Computed values

[PBEsol] BaPb₆ [Cmcm]: cell volume = 1004 Å³, number of formula units Z = 4, volume per atom = 35.86 Å³
[MACE-MPA-0+D3(BJ) (machine-learned potential)] In₅AlAs₄Sb₂ [Pmm2]: cell volume = 354.7 Å³, number of atoms in the cell = 12
[PBEsol] YSc₂In₃S₆ [C2/m]: cell volume (Z = 2) = 540.8 Å³, volume per atom = 22.53 Å³
[LDA] GeS₂ [P4₂/nmc]: cell volume (Z = 2) = 123.2 Å³
[HSE06] Ca2AlBiO6 [I4/m]: cell volume (Z = 2) = 234.7 Å³
[mBEEF] Ti2C [P-3m1]: cell volume = 39.13 Å³, number of formula units Z = 1, volume per atom = 13.04 Å³
[r2SCAN] Hg3Zn2Be5Te10 [C222]: cell volume = 1083 Å³, number of formula units Z = 2
[r2SCAN+rVV10] KNO₃ [R3m]: cell volume (hexagonal axes, 15 atoms) = 213.6 Å³, volume per atom = 14.24 Å³
[PBEsol] RhCo₃Al₄ [P4/mmm]: cell volume = 93.95 Å³, number of atoms in the cell = 8
[PBE+D3(BJ)] WSeTe [Pm]: cell volume (Z = 4) = 275.1 Å³
[SOGGA] ThPt₂ [I4/mmm]: cell volume (12 atoms) = 242.8 Å³
[r2SCAN] KTl₂InF₆ [P2₁/c]: cell volume = 374.2 Å³, number of formula units Z = 2